DFT results

Experiment gives AgCl (Fm-3m) a refractive index of 2 and a refractive index of 2.07 (printed as n_e). TlI-type AgCl in Cmcm was studied in r2SCAN shifted to the HSE06 gap, where its n_a(589 nm) equals 2.25, its n (E ∥ b, λ = 589 nm) equals 2.14 and its refractive index at 589 nm for light polarized along c equals 2.23.
Hf3Co4As4 in Pm, No. 6 was studied in r2SCAN, where its mean net atomic charge of Hf from Bader analysis equals 1.64 e, its mean net atomic charge of Co from Bader analysis equals -0.23 e and its mean net atomic charge of As from Bader analysis equals -1.00 e.
Within r2SCAN, Ta3Mo5 in Imm2 (+1% biaxial strain in the (100) plane) is found to have a lattice parameter along the a axis of 3.183 Å, a unit cell dimension b of 4.568 Å, a length of lattice vector c of 18.34 Å, a volumetric mass density of 12.73 g/cm³, an average nearest-neighbour interatomic distance of 2.749 Å and a shortest Ta–X distance (X in the first shell) of 2.734 Å.
Rb3ZnH5 in I4/mcm, No. 140 was studied in GW (G0W0@r2SCAN), where its calculated band gap equals 5.9 eV.
Be2F3I in Cm was studied in rVV10, where its lowest q = 0 optical phonon frequency ν_opt (minus sign if imaginary) equals 50.78 cm-1.
Within r2SCAN+rVV10, C18H11N3O2 in P1, No. 1 is found to have a hole mass m_h at 9 degrees from [1−10] of 1.7 m_e, a hole mass m_h at 10 degrees from [110] of 8.9 m_e and a hole effective mass perpendicular to the ab plane of 42 m_e.
Within WC, Rb2Na3LiH6 in C2, No. 5 (remark: doubtful: it includes the strain energy of another functional's geometry) is found to have a formation energy from the elements of -0.2 eV per atom.
Within r2SCAN, BaNiPtAl5 in Imm2, No. 44 is found to have a C11 of 161 GPa, a C12 of 55.3 GPa, a C13 of 24.9 GPa, a C22 of 175 GPa, a C23 of 47.0 GPa and a C33 of 109 GPa.
Within r2SCAN+rVV10, UHf3Se8 in C2/m, No. 12 is found to have a number of electrons in occupied 6d states per U atom of 2.5, a number of electrons in occupied 5f states per U atom of 2.9, a DOS-weighted average of E − E_F over occupied U 5f states of -1.07 eV, a number of electrons in occupied 5d states per Hf atom of 2.6, a number of electrons in occupied 4p states per Se atom of 4.4 and a DOS-weighted average of E − E_F over occupied Se 4p states of -3.13 eV.
Within r2SCAN, TiCoPtGa in F-43m, No. 216 is found to have a number of electrons in occupied 4s states per Ga atom of 1.2, a DOS-weighted average of E − E_F over occupied Ga 4s states of -7.95 eV, a number of electrons in occupied 4p states per Ga atom of 2.7 and a DOS-weighted average of E − E_F over occupied Ga 4p states of -4.11 eV.
A S vacancy defect in Al4C2SeS in I-4, No. 82 (defect formation energy minimized over growth conditions) was studied in r2SCAN with HSE06 band edges (remark: further charges may be stable), where its formation energy at the VBM for charge state +2 equals -0.87 eV, its formation energy at the VBM for charge state +1 equals 0.60 eV and its formation energy at the VBM for charge state 0 equals 2.30 eV.
Within r2SCAN, CdSe(10-10) contacted by Pb is found to have a specific interface energy γ_i of 0.167 J m-2.
Within optPBE-vdW, Hf5C4N(001) surface in I4/m, No. 87 (6.9 Å thick film) is found to have a vacuum work function of 3.5 eV.
Zr8Pd3Cu in P4/mmm, No. 123 was studied in r2SCAN, where its principal component of the electric field gradient at the copper site equals -4.80 ×10²¹ V/m², its copper electric field gradient (EFG) asymmetry parameter equals 0.00, its Cu NQCC (absolute value) equals 25.6 MHz and its position of the highest-frequency peak in the copper NQR spectrum equals 12.8 MHz.
MgInF6 in Fm-3m, No. 225 was studied in LDA (remark: without LO-TO splitting), where its highest optical phonon frequency at Γ equals 579 cm-1.
Within r2SCAN, GdIr2B2 in Fddd is found to have an absorptive part of the interband relative permittivity at 0.5 eV of 38, an absorptive part of the interband relative permittivity at 0.75 eV of 24, an absorptive part of the interband relative permittivity at 1 eV of 16, an absorptive part of the interband relative permittivity at 1.25 eV of 12, an absorptive part of the interband relative permittivity at 1.5 eV of 10 and an absorptive part of the interband relative permittivity at 2 eV of 11.